Simulation summary

Crystal, Space group, Functional, Volume of the conventional unit cell [Å³], Number of atoms in the cell
Cu3Ba2O5, Cmmm, PBEsol, 292.3, 20